Calculated properties

compound & case & method & calculated minimum vertical band gap [eV] & experiment \\
\hline
B3 BeTe & P = 2 GPa & DFT-HSE06 & 4.450 & BeTe (F-43m) at ambient pressure: smallest direct gap 4.1 eV (298 K) \\